Simulation summary

Within PBEsol, Rh4Pd6CdSi5 [Pm] is found to have a net magnetization of 0.00 μB per atom.
R-3m CaCN2(01-12) on Pna21 MgSiN2(010) was studied in r2SCAN+rVV10 with HSE06 band edges, where its VBM of the film relative to the substrate equals 0.748 eV and its CBM of the film relative to the substrate equals 0.0137 eV.